DFT results

[r2SCAN+U+rVV10] trigonal CsMnPuCl6 (P312): energy above the convex hull = 70 meV per atom, crystal density = 3.46 g cm⁻³, ΔH_f (incl. SOC) = -2.100 eV atom⁻¹
[r2SCAN+rVV10] K2CeSbSe4 (P2/m): energy above the convex hull = 17 meV per atom, cohesion energy = 3.88 eV atom⁻¹, crystal density = 4.54 g cm⁻³, ΔH_f (incl. SOC) = -1.392 eV atom⁻¹
[r2SCAN+rVV10] monoclinic TaOI2Br (C2/m): energy above the convex hull = 7 meV per atom, cohesion energy = 4.50 eV atom⁻¹, crystal density = 6.04 g cm⁻³, ΔH_f (incl. SOC) = -1.380 eV atom⁻¹
[r2SCAN] MnGa2AlS6 (C2/c): energy above the convex hull = 66 meV per atom, cohesion energy = 3.91 eV atom⁻¹, crystal density = 3.59 g cm⁻³
[r2SCAN+rVV10] NdSI (R-3m) (remark: 4f levels left out): energy above the convex hull = 0.0 meV per atom, crystal density = 4.97 g cm⁻³, ΔH_f (incl. SOC) = -2.071 eV atom⁻¹ [experiment: density = 5.01 g/cm³ (rhombohedral, X-ray density)]
[r2SCAN+rVV10] triclinic C17H12Cl2N2O2S2 (P-1): energy above the convex hull = 325 meV per atom, cohesion energy = 5.03 eV atom⁻¹, crystal density = 1.65 g cm⁻³
[r2SCAN+rVV10] orthorhombic ScAlSe3 (Pnma): energy above the convex hull = 0.0 meV per atom, cohesion energy = 4.71 eV atom⁻¹, crystal density = 3.99 g cm⁻³
[r2SCAN+U] Rb3VF6 (C2/m): energy above the convex hull = 0.0 meV per atom, crystal density = 3.78 g cm⁻³
[r2SCAN+rVV10] trigonal RbPbTmCl6 (P312) (remark: 4f levels left out): energy above the convex hull = 42 meV per atom, crystal density = 3.74 g cm⁻³, ΔH_f (incl. SOC) = -2.164 eV atom⁻¹
[r2SCAN] trigonal NaPbAlF6 (P-31c): energy above the convex hull = 20 meV per atom, cohesion energy = 4.67 eV atom⁻¹, crystal density = 4.82 g cm⁻³, ΔH_f (incl. SOC) = -3.211 eV atom⁻¹
[r2SCAN] orthorhombic KY(CN2)2 (Pbcn): energy above the convex hull = 0.0 meV per atom, cohesion energy = 5.81 eV atom⁻¹, crystal density = 2.67 g cm⁻³
[r2SCAN] LuU2N2Se3 (I4/mmm): energy above the convex hull = 0.0 meV per atom, cohesion energy = 5.90 eV atom⁻¹, crystal density = 9.22 g cm⁻³, ΔH_f (incl. SOC) = -1.870 eV atom⁻¹
[r2SCAN+U] tetragonal GaCrCl2F (P4/mmm): energy above the convex hull = 115 meV per atom, crystal density = 3.44 g cm⁻³
[r2SCAN+rVV10] triclinic CaBi2F12 (P-1): energy above the convex hull = 0.0 meV per atom, cohesion energy = 3.68 eV atom⁻¹, crystal density = 5.17 g cm⁻³, ΔH_f (incl. SOC) = -2.413 eV atom⁻¹
[r2SCAN+U] CsPbCuF6 (C2/m): energy above the convex hull = 22 meV per atom, crystal density = 5.23 g cm⁻³, ΔH_f (incl. SOC) = -2.334 eV atom⁻¹
[r2SCAN+U] tetragonal Sr4Fe3MoO12 (P4/mmm): energy above the convex hull = 8 meV per atom, crystal density = 5.55 g cm⁻³
[r2SCAN] BaBiO2Cl (Cmcm): energy above the convex hull = 0.0 meV per atom, cohesion energy = 4.50 eV atom⁻¹, crystal density = 6.22 g cm⁻³, ΔH_f (incl. SOC) = -2.162 eV atom⁻¹
[r2SCAN+rVV10] triclinic C15H20ClNO3 (P-1): energy above the convex hull = 199 meV per atom, cohesion energy = 4.65 eV atom⁻¹, crystal density = 1.47 g cm⁻³
[r2SCAN] monoclinic Gd2NF3 (C2/m): energy above the convex hull = 0.0 meV per atom, cohesion energy = 6.12 eV atom⁻¹, crystal density = 7.39 g cm⁻³
[r2SCAN] rhombohedral CaB9N (R-3m): energy above the convex hull = 0.0 meV per atom, cohesion energy = 6.24 eV atom⁻¹, crystal density = 2.77 g cm⁻³
[r2SCAN] monoclinic PrPmO2(O2) (Cm) (remark: 4f levels left out): energy above the convex hull = 3 meV per atom, crystal density = 6.62 g cm⁻³
[r2SCAN+U] Cs2KCeBr6 (Fm-3m): energy above the convex hull = 27 meV per atom, crystal density = 3.55 g cm⁻³
[r2SCAN+U+rVV10] monoclinic Rb2CoCl5 (P2/m): energy above the convex hull = 52 meV per atom, crystal density = 2.96 g cm⁻³
[r2SCAN] orthorhombic Rb2TcO4 (Pnma): energy above the convex hull = 6 meV per atom, cohesion energy = 4.57 eV atom⁻¹, crystal density = 3.94 g cm⁻³
[r2SCAN+U] MnRuO4 (I41md): energy above the convex hull = 8 meV per atom, crystal density = 6.06 g cm⁻³
[r2SCAN+rVV10] orthorhombic Cs2HgTiS4 (Fddd): energy above the convex hull = 11 meV per atom, cohesion energy = 3.73 eV atom⁻¹, crystal density = 4.19 g cm⁻³, ΔH_f (incl. SOC) = -1.300 eV atom⁻¹
[r2SCAN+rVV10] RbNaSe3 (Cmc21): energy above the convex hull = 24 meV per atom, cohesion energy = 2.88 eV atom⁻¹, crystal density = 3.92 g cm⁻³
[r2SCAN+rVV10] monoclinic Ba3Ac2UAs6 (C2/m): energy above the convex hull = 49 meV per atom, cohesion energy = 4.62 eV atom⁻¹, crystal density = 6.58 g cm⁻³, ΔH_f (incl. SOC) = -1.416 eV atom⁻¹
[r2SCAN] tetragonal GdYbV2O8 (I-4m2): energy above the convex hull = 3 meV per atom, cohesion energy = 6.33 eV atom⁻¹, crystal density = 5.82 g cm⁻³, ΔH_f (incl. SOC) = -3.168 eV atom⁻¹
[r2SCAN+U] Mg3ZnV8O16 (C2): energy above the convex hull = 0.0 meV per atom, crystal density = 4.45 g cm⁻³
[r2SCAN+rVV10] triclinic C12H18ClIrO (P-1): energy above the convex hull = 111 meV per atom, cohesion energy = 4.62 eV atom⁻¹, crystal density = 2.18 g cm⁻³, ΔH_f (incl. SOC) = -0.181 eV atom⁻¹
[r2SCAN+U] monoclinic Zn2CrSbO6 (P21/m): energy above the convex hull = 93 meV per atom, crystal density = 6.49 g cm⁻³, ΔH_f (incl. SOC) = -1.805 eV atom⁻¹